DFT results

[r2SCAN+rVV10] BiClF2 (No. 63): quadrupole coupling size (Cl) = 22.5 MHz, highest NQR line (Cl) = 11.9 MHz, field gradient Vzz (F) = -5.61 ×10²¹ V/m², field gradient's asymmetry (F) = 0.28